When wurtsalt ZnZrN2 [P3m1] (partner: Ag(111), face: (1 0 2)) is calculated with r²SCAN, the work of adhesion Wad on Ag(111) (r2SCAN) is 0.91 J/m2 and the Wad/W_coh with Ag(111) (r2SCAN) is 0.50.